First-principles data

crystal	space group	case	theory	remark	result
FeAu2InO6	C2/c	-	r2SCAN+U shifted to the HSE06 gap	-	n∞ 2.47; optical permittivity ε_opt 6.12; refractive index at 589 nm 2.64; long-wavelength birefringence 0.479; birefringence at 589 nm 0.570; photon energy hν at the 1 per micron onset of direct absorption 2.53 eV
FeGe2F6	C2/c	-	r2SCAN+U+rVV10	-	logarithmic volume derivative of the magnetic moment -0.04; bulk modulus under hydrostatic loading 16.5 GPa
Ra3EuTa2O9	P-3m1	-	HSE06	-	calculated Eg 1.02 eV
SrSe3	Aea2	-	HSE06	-	calculated direct gap Eg^dir 1.08 eV; calculated electronic band gap Eg with SOC included 1.08 eV
Ra3Rh(CN)3	P63/m	-	r2SCAN	-	calculated min. direct gap (incl. SOC) 1.07 eV
BaMnBr4	I41/amd	-	r2SCAN+U+rVV10	-	average QTAIM atomic volume of Ba 27.3 Å3; average QTAIM atomic volume of Mn 15.1 Å3; average QTAIM atomic volume of Br 42.8 Å3
CoAl2	P4/mmm	aluminum-site lead, substituted fraction x = 1/16	r2SCAN+SOC	-	electronic density of states near the Fermi level (within about 0.4 eV) 0.440 states/eV per atom
CrAu5As	P4/mmm	-	OFR2	not the ground state	magnetization M 0.60 μB per atom